Computed values

Formula  Symmetry  Theory  Result
Al4CuRh  #123  DFT (PBEsol)  volume of the conventional unit cell (6 atoms) 98.03 Å³
cubic BaO3Ti  -  DFT (r2SCAN)  conventional cell volume 63.71 Å³; number of formula units Z 1